compound; space group; theory; result
BaPbTi2O6; Pmm2; MACE-MPA-0+D3(BJ) (machine-learned potential); conventional cell volume (10 atoms) 128.8 Å³
sulvanite copper niobium sulfide; -; r2SCAN+rVV10; "unit cell volume (8 atoms) 161.0 Å³; volume per atom 20.13 Å³"
BeCo2Ge; Fm-3m; MACE-MPA-0 (machine-learned potential); volume of the unit cell (16 atoms) 164.5 Å³
Pb3P2Se6; P-3; TM; "unit cell volume (11 atoms) 308.7 Å³; volume per atom 28.06 Å³"
Tb5AsSe5; C2/m; DFT (r2SCAN); "volume of the unit cell 575.7 Å³; number of formula units Z 2"
Ga5N4P; Imm2; PET-OMat-S (machine-learned potential); unit-cell volume (Z = 2) 265.2 Å³
PuSF; P4/nmm; DFT (PBEsol); "unit-cell volume (6 atoms) 114.9 Å³; volume per atom 19.15 Å³"
Hg3SSeTe; Imm2; DFT (r2SCAN); unit cell volume (Z = 2) 362.6 Å³
wurtzite lithium bromide; -; r2SCAN+rVV10; volume of the conventional unit cell (4 atoms) 97.96 Å³
calcium azide; C2/c; DFT (r2SCAN); "unit cell volume (28 atoms) 402.6 Å³; volume per atom 14.38 Å³"
La3Rh2Ga3; P-62m; DFT (PBEsol); volume of the conventional unit cell (8 atoms) 179.1 Å³
zinc metavanadate; C2; PET-OMAD-S (machine-learned potential); unit cell volume (Z = 2) 244.5 Å³